PBEsol predicts that BaPb<sub>2</sub>F<sub>6</sub> [Immm] has a volume of the conventional unit cell of 320.4 Å³ and a number of atoms in the cell of 18. rev-vdW-DF2 gives Sr2ZnAl [R3m] a volume of the conventional unit cell (hexagonal axes) of 416.8 Å³ and a number of atoms in the cell of 12. GFN1-xTB (tight binding) predicts that Ge<sub>3</sub>SiC<sub>4</sub> [Pm] (remark: doubtful: it relaxed to a cell whose proportions differ from the given one's by over 8%) has a volume of the conventional unit cell of 101.4 Å³, a number of formula units Z of 1 and a volume per atom of 12.67 Å³. SevenNet-l3i5 (machine-learned potential) gives AuAg<sub>4</sub> [Immm] a volume of the conventional unit cell (Z = 2) of 180.9 Å³. PET-OMat-S (machine-learned potential) predicts that HgZn<sub>2</sub>S<sub>3</sub> [P2<sub>1</sub>] has a volume of the conventional unit cell (12 atoms) of 267.1 Å³. PET-OMAD-S (machine-learned potential) predicts that Ag<sub>2</sub>CdSnSeS<sub>3</sub> [Pm] has a volume of the conventional unit cell of 198.3 Å³ and a number of atoms in the cell of 8. PBE+D3(BJ) gives SnVS<sub>3</sub>Se [P3m1] a volume of the conventional unit cell of 115.6 Å³, a number of formula units Z of 1 and a volume per atom of 19.27 Å³. HSE06 predicts that Y<sub>2</sub>GeSe [R-3m] has a volume of the conventional unit cell (hexagonal axes, Z = 3) of 300.3 Å³. r2SCAN gives BaLaThSc2SiSbS [P4/nmm, no. 129] a volume of the conventional unit cell of 448.8 Å³ and a number of atoms in the cell of 16. r2SCAN+rVV10 gives WNi3 [Pmmn] a volume of the conventional unit cell of 91.76 Å³ and a number of formula units Z of 2. PBEsol predicts that CsHfSb [P4/nmm] has a volume of the conventional unit cell of 259.4 Å³ and a number of formula units Z of 2. PET-OMAD-S (machine-learned potential) gives NaLiH<sub>2</sub>S<sub>2</sub> [C2] a volume of the conventional unit cell of 215.7 Å³, a number of formula units Z of 2 and a volume per atom of 17.97 Å³. PBEsol predicts that Cd3S2Se [Imm2] has a volume of the conventional unit cell (12 atoms) of 309.4 Å³. r2SCAN predicts that In<sub>4</sub>Ga<sub>2</sub>AsSb<sub>5</sub> [P3m1] has a volume of the conventional unit cell of 383.6 Å³ and a number of atoms in the cell of 12. r2SCAN gives V<sub>2</sub>CrNi [Ama2] a volume of the conventional unit cell (Z = 4) of 197.9 Å³. PBEsol gives VNiGe [P-6m2] a volume of the conventional unit cell of 37.51 Å³ and a number of atoms in the cell of 3.